r2SCAN+rVV10 run on B25C65N10 glass (at.%, 2.968 g/cc) (remark: a learned potential made the glass) finished: Young's modulus = 532 GPa, mean coordination = 3.65, mean bond length = 1.537 Å, formation energy = 0.296 eV/atom, pressure = 14 GPa
r2SCAN+rVV10 run on B59N41 glass (at.%, 2.877 g/cc) (remark: a learned potential made the glass) finished: Young's modulus = 442.642 GPa, mean coordination = 3.784, mean bond length = 1.577 Å, formation energy = -0.659 eV/atom, pressure = 5.951 GPa
r2SCAN+rVV10 run on B50C50 glass (2.099 g/cc) (remark: a learned potential made the glass) finished: Young's modulus = 233 GPa, mean coordination = 3.73, mean bond length = 1.598 Å, formation energy = 0.365 eV/atom, pressure = -1.7 GPa
r2SCAN+rVV10 run on Si50N33C17 glass (2.938 g/cc) (remark: a learned potential made the glass) finished: Young's modulus = 269.824 GPa, mean bond length = 1.871 Å, formation energy = -0.521 eV/atom, pressure = -5.377 GPa
r2SCAN+rVV10 run on amorphous C64H36 at 2.627 g/cm³ (remark: a learned potential made the glass) finished: Young's modulus = 455.142 GPa, mean coordination = 3.766, mean bond length = 1.499 Å, formation energy = 0.317 eV/atom, pressure = 29.931 GPa
r2SCAN+rVV10 run on C67H24Si9 glass (2.157 g/cc) (remark: a learned potential made the glass) finished: Young's modulus = 175.242 GPa, mean coordination = 3.387, mean bond length = 1.593 Å, formation energy = 0.333 eV/atom, pressure = 3.296 GPa
r2SCAN+rVV10 run on amorphous B55C45 at 2.778 g/cm³ (remark: a learned potential made the glass) finished: Young's modulus = 451.972 GPa, mean coordination = 4.507, mean bond length = 1.639 Å, formation energy = 0.365 eV/atom, pressure = 12.840 GPa
r2SCAN+rVV10 run on Si41C31B14N14 glass (2.341 g/cc) (remark: a learned potential made the glass) finished: Young's modulus = 184.627 GPa, mean bond length = 1.864 Å, formation energy = -0.020 eV/atom, pressure = -8.246 GPa